First-principles data

Formula; Space group; System; Method; Remark; Result
SrAgAl6; P4/mmm; neutral Al vacancy (5-fold site), 32-atom cell; rSCAN; -; density of electronic states g(E) within roughly 0.4 eV on either side of the Fermi level 0.266 states/eV per atom
TaCo3; P63/mmc; Cu substituting for Co, 1 in 18; HISS; doubtful: the cells may be in different spin or electronic states, so their differences needn't come from the stated change; density of electronic states g(E) within roughly 0.4 eV on either side of the Fermi level 0.341 states/eV per atom
Hf4PdCu; Cmmm; neutral Pd-on-Cu antisite, 36-atom cell; optPBE-vdW; -; density of electronic states g(E) within roughly 0.4 eV on either side of the Fermi level 0.635 states/eV per atom
Pt6Ni5Si; Cmmm; -; r²SCAN; -; "density of electronic states g(E) within roughly 0.4 eV on either side of the Fermi level 0.928 states/eV per atom; DOS spin polarization near E_F -59.21 %; largest local magnetic moment (spin contribution) 0.932 μ_B"